Computed values

Hf3ScTi4As4 (I4mm) by MACE-MPA-0 (machine-learned potential) => C44 78.21 GPa, Hill-averaged Poisson ratio 0.289, polycrystalline P-wave velocity 5.259 km s⁻¹, polycrystalline transverse sound velocity 2.865 km s⁻¹, Debye temperature from elastic constants 369.9 K
Ta4WV (P4/mmm) by PET-MAD-S 1.6 (machine-learned potential) => C44 57.88 GPa, Hill-averaged Poisson ratio 0.349, polycrystalline P-wave velocity 3.825 km s⁻¹, polycrystalline transverse sound velocity 1.844 km s⁻¹, Debye temperature from elastic constants 240.0 K
Sr2AuCu (Fm-3m) by PBEsol => C44 20.60 GPa, free-carrier plasma energy averaged over all directions 5.636 eV, orientationally averaged ρλ figure of merit 10.61 10⁻¹⁶ Ω m², Hill-averaged Poisson ratio 0.289, polycrystalline P-wave velocity 3.068 km s⁻¹, polycrystalline transverse sound velocity 1.672 km s⁻¹
PdCd2 (P-3m1) by SevenNet-0 (machine-learned potential) => C44 18.58 GPa, Hill-averaged Poisson ratio 0.404, polycrystalline P-wave velocity 3.341 km s⁻¹, polycrystalline transverse sound velocity 1.343 km s⁻¹, Debye temperature from elastic constants 168.5 K